We ran r2SCAN+U on Li3Ni3O3F5 in Cm and found that its ΔE_hull is 97 meV atom⁻¹ and its D_calc is 4.04 g/cm3. We ran r²SCAN on Sr2MgPt2 in Immm and found that its wavelength at the reflectance minimum is 500 nm and its reflectivity at the dip is 35 %. When Pcca BiGaO3(010) on P63/mmc WS2(0001) is calculated with r2SCAN+rVV10, the work of separation W_sep is 0.233 J m⁻², the closest atomic contact across the interface is 3.47 angstrom and the interfacial dipole shift is -0.0858 eV. When AlLa2 in C2/c is calculated with PBEsol, the lowest optical phonon frequency at Γ (imaginary shown as negative) is 24.50 cm-1. When (NH4)2(N2H6)(SO4)2 in P-1 is calculated with r2SCAN+rVV10 shifted to the HSE06 gap, the n at 589 nm along the indicatrix axis 34° from the crystallographic c axis is 1.57, the 589 nm refractive index along an indicatrix axis inclined at 52° to a is 1.58 and the refractive index at 589 nm for light polarized at 29° to b is 1.60. We ran r2SCAN + spin-orbit coupling on electron transport in GaGeF5 in Immm and found that its Seebeck coefficient (1e+18 cm⁻³ doping, 900 K) is -688 μV K⁻¹, its Seebeck coefficient (1e+19 cm⁻³ doping, 900 K) is -490 μV K⁻¹, its Seebeck coefficient (1e+20 cm⁻³ doping, 900 K) is -294 μV K⁻¹ and its Seebeck coefficient (1e+21 cm⁻³ doping, 900 K) is -114 μV K⁻¹. When La4As2O4S5 in P1 is calculated with r²SCAN, the effective electron mass at 2° to the a direction is 0.91 m_e, the electron effective mass at 7° from the normal to the ab plane is 12 m_e and the effective mass of electrons at an angle of 8° to the crystallographic b axis is 19 m_e. When La2ReO5 in I4/m (temperature: 300 K) is calculated with r²SCAN, the 50% quantile of the κL-weighted phonon frequency distribution for a 100 nm grain size is 64 cm-1 and the 90% quantile of the κL-weighted phonon frequency distribution for a 100 nm grain size is 292 cm-1. We ran r²SCAN on Co3Rh2 in C2/m and found that its DOS at EF is 0.85 per eV per atom. When K2Tl3InCl6 in C2 is calculated with HSE06 (remark: doubtful), the mh* (harmonic average over directions) is 1.052 m_e. We ran HSE06 + spin-orbit coupling on electrons in Sr2TeS in R-3m and found that its Seebeck coefficient (1e+18 cm⁻³ doping, 300 K) is -486 μV K⁻¹, its Seebeck coefficient (1e+19 cm⁻³ doping, 300 K) is -291 μV K⁻¹, its Seebeck coefficient (1e+20 cm⁻³ doping, 300 K) is -118 μV K⁻¹ and its Seebeck coefficient (1e+21 cm⁻³ doping, 300 K) is -29 μV K⁻¹. We ran r²SCAN on L12 VRh3 and found that its reflectance (λ = 450 nm) is 76 %, its reflectance (λ = 550 nm) is 79 %, its reflectance (λ = 633 nm) is 74 % and its reflectance (λ = 650 nm) is 72 %. When Ba5As2O2 in Ima2 is calculated with HSE06 + spin-orbit coupling, the intrinsic Seebeck coefficient along the a axis at 900 K is -603 μV K⁻¹, the intrinsic Sbb(900 K) is -663 μV K⁻¹ and the intrinsic Seebeck coefficient along the c axis at 900 K is -556 μV K⁻¹. We ran r2SCAN+rVV10 on Hf3GeO8 in I-42m and found that its net magnetic moment μ is 0.00 μ_B/atom. We ran RPBE on Nb3WSe8 in Cm (compare: mixture) and found that its RPBE equilibrium volume is 29.79 Å³ per atom, its ΔEf (RPBE) is -0.734 eV atom⁻¹ and its maximum local magnetic moment (RPBE) is 0.31 Bohr magnetons. We ran r²SCAN on NbW2VC4 in Cmm2 and found that its density of states within about 0.2 eV of the Fermi energy is 0.670 states/eV per atom.